{"compound": "monoclinic Mg1 Rh3 Sb3 V2", "space_group": "Cc, monoclinic", "method": "r²SCAN", "m_e* [m0]": 1.30}
{"compound": "TaVIr2Ge2", "space_group": "Pm", "method": "r²SCAN", "m_e* [m0]": 0.48}